## FeSc<sub>5</sub>Po<sub>6</sub> (P-31m)
PBEsol results
remark: not the ground state
lowest optical phonon frequency at Γ (imaginary shown as negative): -26.65 cm⁻¹

## ordered InP<sub>0.6</sub>As<sub>0.2</sub>Sb<sub>0.2</sub> (Cm), +1.5% biaxial strain parallel to (001)
r2SCAN results
lowest optical phonon frequency at Γ (imaginary shown as negative): 45.38 cm⁻¹

## YCuZnAl2 (I4mm)
HSE12s results
lowest optical phonon frequency at Γ (imaginary shown as negative): 115.1 cm⁻¹

## LaAuO2 (R-3m), +1.5% biaxial strain in the (0001) plane, other dimensions held
r2SCAN results
lowest optical phonon frequency at Γ (imaginary shown as negative): 79.67 cm⁻¹